Formula & Space group & Case & Functional & Result \\
\hline
SiTe$_2$ & P2$_1$/c, monoclinic & - & r2SCAN+rVV10 & elastic constant (C11) 25.8 GPa; elastic constant (C12) 10.2 GPa; elastic constant (C13) 0.5 GPa; elastic constant (C22) 19.3 GPa; elastic constant (C23) 11.2 GPa; elastic constant (C33) 40.3 GPa \\
SrCoI4 & I41/amd & - & r2SCAN+U+rVV10 & field gradient Vzz (Sr) 0.149 ×10²¹ V/m²; field gradient's asymmetry (Sr) 0.00; quadrupole coupling size (Sr) 1.10 MHz; highest NQR line (Sr) 0.183 MHz; field gradient Vzz (Co) -1.94 ×10²¹ V/m²; field gradient's asymmetry (Co) 0.00 \\
C$_{17}$H$_{12}$Cl$_4$N$_2$O$_4$ & P$\bar{1}$, triclinic & - & r2SCAN+rVV10 & nearest neighbours (H–O) 1.02 Å; nearest neighbours (H–N) 1.04 Å; nearest neighbours (C–H) 1.08 Å; nearest neighbours (C–O) 1.22 Å; nearest neighbours (C–C) 1.39 Å; nearest neighbours (C–Cl) 1.73 Å \\
Tb2Ti2O5S2 & I4/mmm & O on S's site & r2SCAN with HSE06 band edges & unpaired electrons (charge +1) 1; unpaired electrons (charge 0) 0.00 \\
Ti$_6$Ni$_7$Al$_{16}$ & Fm$\bar{3}$m, cubic & - & r2SCAN meta-GGA & resistivity rise at 300 K 0.38 % per K; resistivity at 77 K 9.1 μΩ cm; resistivity of 8nm wire along best of three axes at 300 K 110 μΩ cm; current weighted mean free path at 300 K 6.5 nm; Drude lifetime at 300 K 14 fs; electronic thermal conductivity by Wiedemann Franz at 300 K 12 W/(m K) \\
PbO & Fmm2 & - & r2SCAN+rVV10 & mean electron mass 0.48 electron masses \\
Tl$_3$Mo$_{10}$O$_{30}$ & C2/m, monoclinic & - & r2SCAN+U & energy of formation -1.85 eV per atom \\
Tl$_2$Ag$_2$PuSe$_4$ & C2/m, monoclinic & - & r2SCAN+rVV10 & distance to the next valence band of its spin 0.00 eV \\